Computed values

r2SCAN meta-GGA run on tetragonal ZnCrSe2 (#122) finished: unit cell volume = 376.3 Å³, number of formula units Z = 4, volume per atom = 23.52 Å³
DFT-LDA run on rhombohedral TiSnPtS6 (#146) finished: unit cell volume (hexagonal axes, 27 atoms) = 524.3 Å³
r²SCAN+rVV10 run on triclinic Bi2MnSnS6 (#2) finished: unit cell volume (Z = 2) = 447.4 Å³
r2SCAN meta-GGA run on Sc2ZrRu (P4/mmm) finished: cell volume V (4 atoms) = 80.60 Å³, volume per atom = 20.15 Å³
MACE-MPA-0 (machine-learned potential) run on orthorhombic PbPdPt2O6 (#65) finished: volume of the conventional unit cell (Z = 2) = 257.6 Å³
DFT (PBE) run on damiaoite (PtIn2) finished: unit-cell volume = 270.2 Å³, number of atoms in the cell = 12
HSE06 hybrid DFT run on monoclinic Ta2SnO6 (#15) finished: conventional cell volume = 467.7 Å³, number of formula units Z = 4, volume per atom = 12.99 Å³
r²SCAN+D4 run on tetragonal HfSiTe (hafnium silicon telluride) (#139) finished: cell volume V (12 atoms) = 274.0 Å³, volume per atom = 22.83 Å³
r2SCAN meta-GGA run on orthorhombic Zn2VN3 (#36) finished: volume of the conventional unit cell = 275.0 Å³, number of formula units Z = 4
HSE06 hybrid DFT run on cristobalite-type aluminium phosphate (#82) finished: conventional cell volume (Z = 2) = 191.8 Å³
PET-OMAD-S (machine-learned potential) run on orthorhombic Ag2HgSnS2Te2 (#42) finished: cell volume V = 901.2 Å³, number of atoms in the cell = 32
r2SCAN meta-GGA run on Hf4AgZn (P4/mmm) finished: unit cell volume = 119.9 Å³, number of formula units Z = 1, volume per atom = 19.99 Å³
r2SCAN meta-GGA run on rhombohedral Sc7W9C16 (#166) finished: cell volume (hexagonal axes) = 1052 Å³, number of formula units Z = 3
DFT (PBE) run on trigonal BaGd2O2F4 (#164) finished: conventional cell volume (Z = 1) = 143.3 Å³
r²SCAN+rVV10 run on Sr3SnN (Pm-3m) finished: unit-cell volume (Z = 1) = 141.6 Å³, volume per atom = 28.32 Å³
r2SCAN meta-GGA run on cubic TcIr7 (#225) finished: volume of the unit cell = 453.4 Å³, number of atoms in the cell = 32